DFT results

r2SCAN+rVV10 gives Ba1 Bi1 Li1 Te1 [P4/nmm] a unit-cell volume (Z = 2) of 254.2 Å³. r2SCAN meta-GGA predicts that Au2 Ca1 Sn1 [Fm-3m] has a unit-cell volume of 345.4 Å³ and a number of formula units Z of 4. r2SCAN meta-GGA gives A15 Nb3Ir a unit-cell volume (8 atoms) of 136.5 Å³ and a volume per atom of 17.06 Å³. MACE-MPA-0 (machine-learned potential) gives Pb2Ge2SeTe3 [R-3m] a unit-cell volume (hexagonal axes) of 713.0 Å³ and a number of atoms in the cell of 24. DFT (PBEsol) predicts that c-HfO2 has a unit-cell volume of 127.3 Å³, a number of formula units Z of 4 and a volume per atom of 10.61 Å³. r2SCAN+D3(BJ) gives Ca2 La1 Lu1 [P4mm] a unit-cell volume (Z = 1) of 147.9 Å³. DFT (PBEsol) predicts that HgS [P3121] has a unit-cell volume (Z = 3) of 123.6 Å³. r2SCAN+SOC gives Pb3ZnS4 [P4/mmm] a unit-cell volume (8 atoms) of 197.0 Å³. SevenNet-l3i5 (machine-learned potential) predicts that ZnSiO3 [Pmn21] has a unit-cell volume (Z = 2) of 142.0 Å³. r2SCAN+rVV10 predicts that Bi1 Co2 Hf1 [Fm-3m] has a unit-cell volume (Z = 4) of 258.7 Å³. r2SCAN meta-GGA gives Bi2VO5 [I4mm] a unit-cell volume of 225.8 Å³ and a number of formula units Z of 2. r2SCAN+rVV10 gives Be1 Te1 [P6_3mc] a unit-cell volume (8 atoms) of 180.0 Å³.